Calculated properties

Zn2SrBaO2S2 [Amm2, no. 38]; MACE-MPA-0 (machine-learned potential); cell volume: 307.2 Å³; number of formula units Z: 2
Ba4Ge [I4/m, no. 87]; r2SCAN+SOC; conventional cell volume (10 atoms): 514.5 Å³
CuLi7 [Cmmm, no. 65]; PBEsol; volume of the conventional unit cell (Z = 2): 281.1 Å³
CaS2 [I4/mmm, no. 139]; PBE+D4; cell volume (6 atoms): 135.9 Å³
Ge2CO2 [I-4m2]; PBE+D3; cell volume: 124.3 Å³; number of atoms in the cell: 10
CoTi2 [I4/mcm, no. 140]; PET-MAD-S 1.6 (machine-learned potential); unit-cell volume (Z = 4): 174.4 Å³; volume per atom: 14.53 Å³
ZnAlPS [Pna21]; r2SCAN; volume of the conventional unit cell: 320.3 Å³; number of formula units Z: 4
Ca2CoSi [R3m]; r2SCAN+rVV10; unit cell volume (hexagonal axes): 307.3 Å³; number of atoms in the cell: 12
Sr7PbO8 [Fm-3m]; HSE06; unit cell volume: 1100 Å³; number of atoms in the cell: 64
rock-salt RbH; BEEF-vdW; unit cell volume (8 atoms): 230.0 Å³
SeIBr2 [Imm2]; r2SCAN+rVV10; volume of the unit cell (8 atoms): 264.8 Å³; volume per atom: 33.10 Å³
Pt5NiAu4 [P4/mmm]; MACE-MPA-0 (machine-learned potential); unit cell volume: 160.9 Å³; number of atoms in the cell: 10